CaScSn$_2$ in Amm2, No. 38 was studied in r2SCAN, where its colour CIELAB (L*) equals 74, its colour CIELAB (a*) equals -3, its colour CIELAB (b*) equals -3 and its colour CIELAB (C*) equals 4.
Within r2SCAN, CaRuB4 in Cmmm is found to have an interband ε2 (0.5 eV) of 11, an interband ε2 (0.75 eV) of 15, an interband ε2 (1 eV) of 9.8, an interband ε2 (1.25 eV) of 16, an interband ε2 (1.5 eV) of 17 and an interband ε2 (2 eV) of 16.
Within LDA, Nd$_3$Te$_4$ in I$\bar{4}$3d, No. 220 is found to have a formation energy of -1.48 eV/atom.
MoGa$_{12}$ in Im$\bar{3}$m, No. 229 was studied in r2SCAN, where its density equals 6.73 g/cm³, its energy above competing phases equals 28 meV/atom, its cohesive energy equals 3.09 eV/atom and its states at Fermi level equals 0.14 per eV per atom.
Within r²SCAN+U, FeThF$_6$ in I4/mmm, No. 139 is found to have an energy above hull of 104 meV/atom, a density of 4.18 g/cm³ and a formation energy with spin-orbit coupling of -3.632 eV/atom.
Within r²SCAN+rVV10 with HSE06 band edges, a HfSeS/WSeTe van der Waals heterostructure (remark: unreliable, as it has next to no gap) is found to have an electron barrier from the lower sheet into the upper of -1.432 eV.
CsBa$_2$SnS$_4$ in Cmcm, No. 63 was studied in r²SCAN+rVV10, where its wavelength (dip in reflectance) equals 650 nm and its reflectance (dip in reflectance) equals 11 %.
Within r2SCAN, ThRh$_4$B$_4$ in P4$_2$/nmc, No. 137 is found to have a field gradient Vzz (B) of -0.41 ×10²¹ V/m², a field gradient's asymmetry (B) of 0.24, a quadrupole coupling size (B) of 0.403 MHz and a highest NQR line (B) of 0.203 MHz.
Within r²SCAN+rVV10, NiPtBi4 in P2/m is found to have a permittivity at 633 nm (ε1) of -6.8 and a permittivity at 633 nm (ε2) of 25.
Within r²SCAN+rVV10, TiAsS$_4$ in P2/m, No. 10 is found to have an elastic constant (C46) of -2.6 GPa.
Within r²SCAN with spin–orbit coupling, Sr$_2$Cu$_2$S$_3$ in C2/m, No. 12 (remark: The undoped crystal's own electrons and holes change the coefficient by 10 μV/K or more up to 10¹⁸ per cm³ at 900 K, and the second set's often at heavier doping and lower temperature too. Those values hang on the gap, and on giving electrons and holes the same relaxation time. r2SCAN usually makes a gap too narrow. HSE06 gives these bands a gap of 1.84 eV) is found to have a undoped Seebeck coefficient (best conducting, 600 K) of -110 μV/K, a undoped Seebeck coefficient (best conducting, 900 K) of -39 μV/K, a undoped Seebeck coefficient (second, 600 K) of -965 μV/K, a undoped Seebeck coefficient (second, 900 K) of -683 μV/K, a undoped Seebeck coefficient (third, 600 K) of -143 μV/K and a undoped Seebeck coefficient (third, 900 K) of -172 μV/K.
A (001)-oriented surface of Sc$_5$Sb$_4$Te in Immm, No. 71 (a half layer of ScTe termination above Sb) was studied in r²SCAN+rVV10, where its work function equals 3.41 eV.
Within r²SCAN+U, a (011)-oriented surface of Cs$_2$CrH$_4$F$_{10}$ in P2$_1$/c, No. 14 (HF (out of HF$_2$) termination above F (out of HF$_2$) and CsH$_2$F) is found to have a filled surface states above valence top of 0.37 eV and a tensile surface stress averaged over directions of 0.1 N/m.
Within GW (G0W0 from HSE06), C2Cl3N in Cmc21 (at 3 GPa) is found to have a calculated smallest direct gap of 8.089 eV.
Nb$_{14}$WIn in P4/mmm, No. 123 was studied in r2SCAN, where its reflectance (450 nm) equals 54 %, its reflectance (550 nm) equals 60 %, its reflectance (633 nm) equals 67 % and its reflectance (650 nm) equals 68 %.
Mn3Pt in P63/mmc was studied in r2SCAN, where its interband ε2 (0.5 eV) equals 40, its interband ε2 (0.75 eV) equals 37, its interband ε2 (1 eV) equals 28, its interband ε2 (1.25 eV) equals 26, its interband ε2 (1.5 eV) equals 25 and its interband ε2 (2 eV) equals 23.